Calculations on Rb3ClBr2 (space group P-3m1) with HSEsol+SOC yield a bulk modulus B of 15 GPa.
With r²SCAN+rVV10, we obtain for the (010) surface of Ba2LaAlTe5 (space group Cmc21) (ending in Te over Te, from the bulk band edges) a surface electron affinity (EA) of 4.53 eV.